Computed values

trigonal Hf2Zr2O (space group P-3) by r²SCAN → cell volume (15 atoms) 279.8 Å³, volume per atom 18.65 Å³
monoclinic Pb5CdTe6 (space group C2/m) by MACE-MPA-0 (machine-learned potential) → cell volume 821.0 Å³, number of atoms in the cell 24
NiAuMg2 (space group P4/mmm) by PBE → cell volume (4 atoms) 64.47 Å³, volume per atom 16.12 Å³
Ba6MgAg5 (space group Cmmm) by r²SCAN → cell volume (Z = 2) 843.4 Å³
trigonal HgZrNSb (space group P3m1) by PBE → cell volume 108.1 Å³, number of atoms in the cell 4
trigonal SrInPuBr6 (space group P-31c) by r²SCAN+U → cell volume 710.3 Å³, number of atoms in the cell 18, volume per atom 39.46 Å³
tetragonal Y3PdAg2 (space group P4/mmm) by r²SCAN → cell volume (Z = 1) 138.0 Å³
tetragonal TaPd (space group P4/mmm) by SG4 → cell volume (Z = 1) 31.57 Å³
orthorhombic Li2ZnGeS4 (space group Fmm2) by SevenNet-l3i5+D3(BJ) (machine-learned potential) → cell volume 616.2 Å³, number of formula units Z 4
orthorhombic Ca3Hf2TiIr3Ga3 (space group Imm2) by PBEsol → cell volume 407.4 Å³, number of atoms in the cell 24
orthorhombic CsAuHgTe2 (space group Cmme) by HSE06 → cell volume (Z = 4) 779.2 Å³, volume per atom 38.96 Å³
cubic Zn4OTe3 (space group P-43m) by PET-OMAD-S (machine-learned potential) → cell volume (Z = 1) 184.2 Å³